DFT results

Compound & Space group & Functional & Result \\
\hline
SrPdPtGa$_2$ & P4/nmm, tetragonal & DFT-r2SCAN & magnitude of e²qQ/h at the Pd site 140 MHz; max. NQR freq. (Pd) 42.1 MHz \\
alpha-sodium thioantimonate & - & DFT-r2SCAN & magnitude of e²qQ/h at the S site 32.3 MHz; max. NQR freq. (S) 16.2 MHz \\
HfPdSn & P6$_3$mc, hexagonal & DFT-r2SCAN & magnitude of e²qQ/h at the Pd site 14.1 MHz; max. NQR freq. (Pd) 4.23 MHz; electric field gradient V$_{zz}$ at Sn 6.46 ×10²¹ V/m²; EFG asymmetry parameter η at the Sn site 0.00 \\
ZrNiAl$_3$ & P2$_1$/m, monoclinic & DFT-r2SCAN & magnitude of e²qQ/h at the Ni site 11.4 MHz; max. NQR freq. (Ni) 5.83 MHz \\
Ba$_2$MnSi$_2$O$_7$ & C2/c, monoclinic & r2SCAN+U & magnitude of e²qQ/h at the Mn site 35.2 MHz; max. NQR freq. (Mn) 10.3 MHz; electric field gradient V$_{zz}$ at Si 3.37 ×10²¹ V/m²; EFG asymmetry parameter η at the Si site 0.64 \\
CsCa(CO$_3$)$_2$ & C2/c, monoclinic & DFT-r2SCAN & magnitude of e²qQ/h at the Ca site 1.40 MHz; max. NQR freq. (Ca) 0.274 MHz; electric field gradient V$_{zz}$ at C 2.92 ×10²¹ V/m²; EFG asymmetry parameter η at the C site 0.11 \\
Sr$_2$PdAuSb$_2$ & P-6m2, hexagonal & r2SCAN+rVV10 & magnitude of e²qQ/h at the Pd site 67.7 MHz; max. NQR freq. (Pd) 20.3 MHz \\
CoMnN$_2$ & I-42d, tetragonal & DFT-r2SCAN & magnitude of e²qQ/h at the Mn site 11.1 MHz; max. NQR freq. (Mn) 3.33 MHz; electric field gradient V$_{zz}$ at N -1.10 ×10²¹ V/m²; EFG asymmetry parameter η at the N site 0.86; magnitude of e²qQ/h at the N site 0.542 MHz; max. NQR freq. (N) 0.523 MHz \\
PdZnInGa & Cm & DFT-r2SCAN & magnitude of e²qQ/h at the Zn site 13.6 MHz; max. NQR freq. (Zn) 4.00 MHz; electric field gradient V$_{zz}$ at In -11.8 ×10²¹ V/m²; EFG asymmetry parameter η at the In site 0.61; magnitude of e²qQ/h at the In site 220 MHz; max. NQR freq. (In) 35.5 MHz \\
KGdSe$_4$ & P4/nbm, tetragonal & r2SCAN+rVV10 & magnitude of e²qQ/h at the Gd site 87.4 MHz; max. NQR freq. (Gd) 43.7 MHz; electric field gradient V$_{zz}$ at Se 54.6 ×10²¹ V/m²; EFG asymmetry parameter η at the Se site 0.10 \\
ZrCuZn & P-62m, hexagonal & DFT-r2SCAN & magnitude of e²qQ/h at the Zn site 7.15 MHz; max. NQR freq. (Zn) 2.15 MHz \\
LaNi$_2$Sb$_2$ & C2/m, monoclinic & DFT-r2SCAN & magnitude of e²qQ/h at the Ni site 6.12 MHz; max. NQR freq. (Ni) 3.39 MHz; electric field gradient V$_{zz}$ at Sb 24.0 ×10²¹ V/m²; EFG asymmetry parameter η at the Sb site 0.05; magnitude of e²qQ/h at the Sb site 316 MHz; max. NQR freq. (Sb) 94.6 MHz \\
SrAlSiN$_3$ & P2$_1$, monoclinic & DFT-r2SCAN & magnitude of e²qQ/h at the Al site 4.55 MHz; max. NQR freq. (Al) 1.28 MHz; electric field gradient V$_{zz}$ at Si -2.41 ×10²¹ V/m²; EFG asymmetry parameter η at the Si site 0.18 \\
ZrRuRhZn & Pmmm, orthorhombic & DFT-r2SCAN & magnitude of e²qQ/h at the Ru site 98.7 MHz; max. NQR freq. (Ru) 29.5 MHz; electric field gradient V$_{zz}$ at Rh -8.46 ×10²¹ V/m²; EFG asymmetry parameter η at the Rh site 0.15; electric field gradient V$_{zz}$ at Zn 1.06 ×10²¹ V/m²; EFG asymmetry parameter η at the Zn site 0.78 \\
Li(XeF$_2$)$_3$(AsF$_6$) & P2$_1$, monoclinic & r2SCAN+rVV10 & magnitude of e²qQ/h at the As site 22.7 MHz; max. NQR freq. (As) 11.4 MHz \\
SrCaLa$_2$Rh & P4/mmm, tetragonal & DFT-r2SCAN & magnitude of e²qQ/h at the Ca site 5.81 MHz; max. NQR freq. (Ca) 1.25 MHz; electric field gradient V$_{zz}$ at La -4.30 ×10²¹ V/m²; EFG asymmetry parameter η at the La site 0.68; magnitude of e²qQ/h at the La site 21.4 MHz; max. NQR freq. (La) 4.37 MHz \\
double perovskite Sr$_2$TbRuO$_6$ & - & DFT-r2SCAN & magnitude of e²qQ/h at the Ru site 6.26 MHz; max. NQR freq. (Ru) 1.70 MHz \\
Ni$_6$GaAs & P4/mmm, tetragonal & DFT-r2SCAN & magnitude of e²qQ/h at the As site 7.28 MHz; max. NQR freq. (As) 3.64 MHz \\
Rb2K2HgP2 & R-3m & r2SCAN+rVV10 & magnitude of e²qQ/h at the K site 4.60 MHz; max. NQR freq. (K) 2.30 MHz; electric field gradient V$_{zz}$ at P 5.45 ×10²¹ V/m²; EFG asymmetry parameter η at the P site 0.00 \\
ScOsB$_2$ & Pnma, orthorhombic & DFT-r2SCAN & magnitude of e²qQ/h at the B site 0.557 MHz; max. NQR freq. (B) 0.295 MHz \\
NiMnSnSe$_3$ & P2$_1$/m, monoclinic & r2SCAN+rVV10 & magnitude of e²qQ/h at the Mn site 10.3 MHz; max. NQR freq. (Mn) 2.78 MHz; electric field gradient V$_{zz}$ at Sn -18.6 ×10²¹ V/m²; EFG asymmetry parameter η at the Sn site 0.02 \\
HfZrPd$_3$ & C2/m, monoclinic & DFT-r2SCAN & magnitude of e²qQ/h at the Zr site 17.3 MHz; max. NQR freq. (Zr) 5.03 MHz \\
YRuPd$_2$B & P4/mmm, tetragonal & DFT-r2SCAN & magnitude of e²qQ/h at the B site 0.446 MHz; max. NQR freq. (B) 0.223 MHz \\
C$_3$H$_3$NOS$_2$ & P2$_1$/c, monoclinic & r2SCAN+rVV10 & magnitude of e²qQ/h at the N site 2.54 MHz; max. NQR freq. (N) 2.24 MHz \\